DFT results

compound	space group	system	theory	remark	result
rhombohedral alumina(01-12) covered by Mn5Si3-type pentatitanium trisilicide (10-10)	-	-	r2SCAN+rVV10	this method failed a lab check: work of separation	ideal work of separation 2.22 J/m2
Ag3Au12Sb	P4/mmm	-	r2SCAN	-	volume 18 Å³/atom
tetragonal Rb2ZnSnTe4	I-42m	-1% uniaxial strain along [001]	LDA	-	harmonic mean of the directional hole effective masses 0.686 m₀
tetragonal zinc fluoride (100) covered by bct indium(001)	-	-	r2SCAN+rVV10	this method failed a lab check: work of separation	ideal work of separation 0.304 J/m2